- Fe2CuGe2 [Pmma]: r²SCAN colour CIELAB (L*) 78, colour CIELAB (a*) -1, colour CIELAB (b*) 0.00, colour CIELAB (C*) 1
- ScW2Tc3 [P4/mmm, tetragonal]: r²SCAN colour CIELAB (L*) 83, colour CIELAB (a*) 2, colour CIELAB (b*) 0.00, colour CIELAB (C*) 2
- ScAgZn14 [Amm2, orthorhombic]: r²SCAN colour CIELAB (L*) 89, colour CIELAB (a*) -1, colour CIELAB (b*) -2, colour CIELAB (C*) 2
- Sr3Zn2Ga4 [C2/m, monoclinic]: r²SCAN colour CIELAB (L*) 76, colour CIELAB (a*) 3, colour CIELAB (b*) 27, colour CIELAB (C*) 27